Calculated properties

| Crystal | Symmetry | Theory | net magnetic moment μ [Bohr magnetons per atom] |
|---|---|---|---|
| cobalt digermanide (CoGe2) | I4/mcm, tetragonal | r2SCAN | 0.00 |
| SrRhF6 | P-1, triclinic | r2SCAN | 0.12 |
| CeHf7O16 | P-1, triclinic | HSE06 | 0.00 |
| MnIrSb6 | C2/m, monoclinic | r²SCAN+rVV10 | 0.00 |